Computed values

* CaThBr₆ [C2/m]: rev-vdW-DF2 (remark: doubtful: it includes the strain energy of another functional's geometry) E_f -2.10 eV atom⁻¹
* Y₂HfNiCu₂Al₃ [Amm2]: r2SCAN E_f -0.50 eV atom⁻¹
* BaCu4O5 [Pmma]: r2SCAN E_f -1.16 eV atom⁻¹
* Sr₈Cu₁₅AuO₁₆ [C2/m], spin-unpolarized: HSE06 E_f -1.42 eV atom⁻¹
* HgGaAlSe₄ [I4̄]: r2SCAN+rVV10 E_f -0.70 eV atom⁻¹
* Tl₂CdGeBr₆ [R3]: r2SCAN+rVV10 E_f -0.84 eV atom⁻¹
* CaTiTaVCo₂RuSb₄ [R3m]: r2SCAN E_f -0.54 eV atom⁻¹
* LuZn2SbSO5 [P1]: MACE-MPA-0+D3(BJ) (machine-learned potential) E_f -1.96 eV atom⁻¹
* Na₄InRh₃O₈ [R3̄m]: r2SCAN E_f -1.47 eV atom⁻¹
* KFeAlH6 [P312]: r2SCAN E_f -0.23 eV atom⁻¹
* SrFe6WO13 [Fm-3]: r2SCAN+U E_f -1.81 eV atom⁻¹
* Ta₂NbAl₉ [Fmmm]: PBEsol E_f -0.36 eV atom⁻¹